First-principles data

## Zn2La5O2 (Ima2, No. 46)
r²SCAN+rVV10, harmonic, at constant volume results
harmonic heat capacity at 298 K by r2SCAN: 212.4 J/(mol K)

## SnIn3Au4 (Pmm2, No. 25)
r2SCAN results
energy above hull: 20 meV/atom
cohesive energy: 3.25 eV/atom
states at Fermi level: 0.30 per eV per atom
unenhanced Sommerfeld coefficient: 5.68 mJ/(mol K²)
density: 12.23 g/cm³
formation energy with spin-orbit coupling: -0.231 eV/atom

## BiSr8Sb5 (I-4, No. 82)
r²SCAN+rVV10 results
energy above hull: 29 meV/atom
cohesive energy: 3.50 eV/atom
states at Fermi level: 0.81 per eV per atom
unenhanced Sommerfeld coefficient: 26.9 mJ/(mol K²)
density: 5.09 g/cm³
formation energy with spin-orbit coupling: -1.219 eV/atom

## Ti2C (Fd-3m, No. 227)
r2SCAN results
heat capacity at constant pressure at 300 K: 57.6 J/(mol K)
specific heat at 300 K: 0.534 J/(g K)
electrons part of heat capacity: 0.9 J/(mol K)